First-principles data

| crystal | space group | method | remark | result |
|---|---|---|---|---|
| Mn2AgAu6 | C2/m | DFT-r2SCAN | - | energy of formation -0.18 eV per atom |
| TaSi2 (10-10)/Ca3SiO (001) | - | r²SCAN+rVV10 | this method failed a lab check: work of separation | work of separation 2.24 J/m² |
| CrFe3Zr4 | P4/mmm, tetragonal | DFT-r2SCAN | doubtful: the cell isn't fully relaxed | net moment 0.53 μB per atom |
| Ac3O8PuRb3 | R-3m, rhombohedral | r²SCAN+U | - | net moment 0.27 μB per atom |